{"compound": "Mn3Pd4Ga", "space_group": "I4/mmm", "method": "r2SCAN", "volume [Å³ per atom]": 15}
{"compound": "perovskite YGaO3", "space_group": "Pnma", "system": "O vacancy", "method": "r²SCAN, against HSE06's band edges", "O vacancy's donor level below the conduction-band bottom [eV]": 2.19, "defect's deepest level, from the nearer band edge [eV]": 2.38, "defect's acceptor level, above the valence-band top [eV]": 5.35}
{"compound": "TaPt12Sn3", "space_group": "P4/mmm", "method": "r2SCAN", "resistivity times mean free path along worst axis [×10⁻¹⁶ Ω m²]": 77.2}
{"compound": "TaV2B4", "space_group": "Immm", "method": "r2SCAN", "resistivity times mean free path along worst axis [×10⁻¹⁶ Ω m²]": 12.0}
{"compound": "half-Heusler HfCoSb", "space_group": "F-43m", "method": "B3LYP", "isotropic shear modulus [GPa]": 82.8, "isotropic Young's modulus [GPa]": 208, "isotropic Poisson's ratio": 0.255, "elastic constant C11 [GPa]": 272, "elastic constant C12 [GPa]": 75.8, "elastic constant C13 [GPa]": 75.8, "lab value": "Young's modulus 192 GPa (half-Heusler, polycrystal, PEM)"}
{"compound": "Bi2ZnTiO6", "space_group": "P4mm", "method": "r²SCAN+rVV10", "electron mass (in the ab plane) [m_e]": 0.43, "electron mass (along c) [m_e]": 0.44}
{"compound": "InCdBiCl6", "space_group": "P312", "method": "r2SCAN", "volume [Å³ per atom]": 32}
{"compound": "TiSe2", "space_group": "R-3m", "method": "N12", "remark": "doubtful: it includes the strain energy of another functional's geometry", "formation energy [eV per atom]": -1.0}